First-principles data

Ba4 Fe2 I5 S4 [I4/m, No. 87]
functional: r2SCAN
area of the smallest commensurate cell on diamond(001) with at most 2% strain: 51 Å²

2H-WS2 [P63/mmc], P on S's site, in the growth that favours it most
functional: r2SCAN+rVV10 with HSE06 band edges
midgap formation energy: 0.53 eV